First-principles data

When Ge on Al's site next to Y on Al's site in wurtzite AlN (space group P63mc) is calculated with DFT (r2SCAN), the metastable transition level above valence band (+1/0) is 4.19 eV. We ran r2SCAN with HSE06 band edges on S vacancy in SrCa5S6 (space group C2/m) (site 8j at 0.24 0.33 0.75, in the growth that favours it most) (remark: further charges may be stable) and found that its formation energy with Fermi level in mid gap is -0.71 eV. When FeGa2Se4 (space group I-4) is calculated with DFT (r2SCAN) (remark: without LO-TO splitting), the top optical phonon is 247 cm⁻¹. We ran DFT (r2SCAN) on ScZr3Sb2 (space group P4mm) and found that its energy of formation is -0.78 eV per atom.